Simulation summary

| Formula | Symmetry | Method | Remark | Result |
|---|---|---|---|---|
| trigonal Sr2Bi2S5 | P-3m1, #164 | HSE06 | - | computed least direct gap 1.67 eV |
| orthorhombic RbGdZnSe3 | Cmcm, #63 | HSE06 | - | computed least direct gap 3.03 eV |
| monoclinic Na2Zn3F8 | C2/m, #12 | HSE06 | - | computed least direct gap 6.89 eV |
| orthorhombic YB3O6 (yttrium metaborate) | Pca2_1, #29 | r2SCAN | - | computed least direct gap 6.13 eV |
| CsCuH2 | R-3m | r2SCAN | - | computed least direct gap 0.72 eV |
| monoclinic Cs2Rb4ZnFeO5 | Cm, #8 | HSE06 | - | computed least direct gap 2.47 eV |
| rhombohedral Hg3In2Se6 | R3, #146 | HSE06 | - | computed least direct gap 0.95 eV |
| Al2AmTe4 | P4/nbm | r²SCAN+rVV10 | - | computed least direct gap 0.33 eV; computed band gap with spin-orbit coupling 0.00 eV |
| dolomite-type MgCd(CO3)2 | R-3, #148 | HSE06 | - | computed least direct gap 6.51 eV; computed band gap with spin-orbit coupling 5.69 eV |
| rhombohedral Cu6Hg3Sb4S12 | R3, #146 | HSE06 | - | computed least direct gap 1.11 eV; computed band gap with spin-orbit coupling 1.09 eV; computed least direct gap with spin-orbit coupling 1.09 eV |
| hexagonal Nd3MnAlS7 | P6_3, #173 | HSE06 | 4f levels left out | computed least direct gap 2.99 eV |
| orthorhombic Y2SnS5 | Imm2, #44 | HSE06 | - | computed least direct gap 2.46 eV |